First-principles data

Within r2SCAN + SOC, electrons in YO(OH) (space group P21/m) is found to have a maximum PF/τ at 300 K of 5.6 ×10¹⁰ W/(m K² s), a maximum PF/τ at 600 K of 20 ×10¹⁰ W/(m K² s) and a maximum PF/τ at 900 K of 38 ×10¹⁰ W/(m K² s).

Within r2SCAN + SOC, hole transport in BiScSe3 (space group R3m) (remark: The undoped crystal's own electrons and holes change the coefficient by 10 μV/K or more up to 10¹⁸ per cm³ at 600 K and up to 10¹⁹ at 900 K, and the second set's often at heavier doping and lower temperature too. Those values hang on the gap, and on giving electrons and holes the same relaxation time. r2SCAN usually makes a gap too narrow. HSE06 gives these bands a gap of 0.65 eV) is found to have a highest power factor normalised by the relaxation time at 300 K with a Seebeck coefficient of magnitude no less than 100 microvolts per K of 3.4 ×10¹⁰ W/(m K² s).

Hole transport in CaV2O6 (space group C2/m) was studied in r2SCAN + SOC, where its maximum PF/τ at 300 K equals 25 ×10¹⁰ W/(m K² s), its maximum PF/τ at 600 K equals 33 ×10¹⁰ W/(m K² s) and its maximum PF/τ at 900 K equals 35 ×10¹⁰ W/(m K² s).

Hole transport in CaThBr6 (space group Pmma) was studied in HSE06 + SOC, where its maximum PF/τ at 300 K equals 4.2 ×10¹⁰ W/(m K² s), its maximum PF/τ at 600 K equals 7.9 ×10¹⁰ W/(m K² s) and its maximum PF/τ at 900 K equals 11 ×10¹⁰ W/(m K² s).

Within HSE06 + SOC, hole transport in Cd4TeSeS2 (space group I-42m) is found to have a maximum PF/τ at 300 K of 7.0 ×10¹⁰ W/(m K² s), a maximum PF/τ at 600 K of 26 ×10¹⁰ W/(m K² s) and a maximum PF/τ at 900 K of 47 ×10¹⁰ W/(m K² s).

Electrons as charge carriers in BaMgZn2F8 (space group P-1) was studied in HSE06 + SOC, where its maximum PF/τ at 300 K equals 3.1 ×10¹⁰ W/(m K² s), its maximum PF/τ at 600 K equals 8.6 ×10¹⁰ W/(m K² s) and its maximum PF/τ at 900 K equals 16 ×10¹⁰ W/(m K² s).

Hole transport in BiWSbO6 (space group C2) was studied in HSE06 + SOC, where its maximum PF/τ at 300 K equals 9.6 ×10¹⁰ W/(m K² s), its maximum PF/τ at 600 K equals 15 ×10¹⁰ W/(m K² s) and its maximum PF/τ at 900 K equals 18 ×10¹⁰ W/(m K² s).

Hole transport in hexagonal Pm2O3 was studied in r2SCAN + SOC, where its maximum PF/τ at 300 K equals 22 ×10¹⁰ W/(m K² s), its maximum PF/τ at 600 K equals 49 ×10¹⁰ W/(m K² s) and its maximum PF/τ at 900 K equals 62 ×10¹⁰ W/(m K² s).

Electrons in BiSbTe3 (space group R3m) was studied in r2SCAN + SOC (remark: The undoped crystal's own electrons and holes change the coefficient by 10 μV/K or more up to 10¹⁹ per cm³ at 300 K, up to 10¹⁹ at 600 K and up to 10²⁰ at 900 K, and the second set's often at heavier doping and lower temperature too. Those values, of which some even have their sign reversed, hang on the gap, and on giving electrons and holes the same relaxation time. r2SCAN usually makes a gap too narrow. HSE06 gives these bands a gap of 0.06 eV), where its maximum PF/τ at 300 K equals 6.7 ×10¹⁰ W/(m K² s), its maximum PF/τ at 600 K equals 22 ×10¹⁰ W/(m K² s) and its maximum PF/τ at 900 K equals 47 ×10¹⁰ W/(m K² s).

Within r2SCAN + SOC, electrons as charge carriers in NaSrAs (space group P-62m) is found to have a maximum PF/τ at 300 K of 3.4 ×10¹⁰ W/(m K² s), a maximum PF/τ at 600 K of 12 ×10¹⁰ W/(m K² s) and a maximum PF/τ at 900 K of 23 ×10¹⁰ W/(m K² s).

Within HSE06 + SOC, electrons as charge carriers in elpasolite-type (NH4)2NaGaF6 is found to have a maximum PF/τ at 300 K of 3.1 ×10¹⁰ W/(m K² s), a maximum PF/τ at 600 K of 8.6 ×10¹⁰ W/(m K² s) and a maximum PF/τ at 900 K of 16 ×10¹⁰ W/(m K² s).

Within r2SCAN + SOC, electrons in BaCa2P2 (space group P-3m1) is found to have a maximum PF/τ at 300 K of 11 ×10¹⁰ W/(m K² s), a maximum PF/τ at 600 K of 29 ×10¹⁰ W/(m K² s) and a maximum PF/τ at 900 K of 48 ×10¹⁰ W/(m K² s).

Holes in brannerite-type CdV2O6 (space group C2/m) was studied in HSE06 + SOC, where its highest power factor normalised by the relaxation time at 300 K with a Seebeck coefficient of magnitude no less than 100 microvolts per K equals 13 ×10¹⁰ W/(m K² s).

Within r2SCAN + SOC, hole transport in KSn2Cl5 (space group I4/mcm) is found to have a maximum PF/τ at 300 K of 14 ×10¹⁰ W/(m K² s), a maximum PF/τ at 600 K of 20 ×10¹⁰ W/(m K² s) and a maximum PF/τ at 900 K of 20 ×10¹⁰ W/(m K² s).

Within HSE06 + SOC, electrons as charge carriers in monoclinic K2TeCl6 is found to have a maximum PF/τ at 300 K of 6.1 ×10¹⁰ W/(m K² s), a maximum PF/τ at 600 K of 9.3 ×10¹⁰ W/(m K² s) and a maximum PF/τ at 900 K of 9.0 ×10¹⁰ W/(m K² s).

Within r2SCAN + SOC, electrons in YAlWO6 (space group P-31c) is found to have a highest power factor normalised by the relaxation time at 300 K with a Seebeck coefficient of magnitude no less than 100 microvolts per K of 4.6 ×10¹⁰ W/(m K² s).